compound	space group	method	result
rhombohedral CsRbPdH2 (cesium rubidium palladium hydride)	R3m	r2SCAN meta-GGA	conventional cell volume (hexagonal axes, 15 atoms) 464.0 Å³
tetragonal NiCo2Si3 (nickel cobalt silicide)	P4/mmm	PET-OMAD-S (machine-learned potential)	volume of the unit cell (6 atoms) 63.47 Å³; volume per atom 10.58 Å³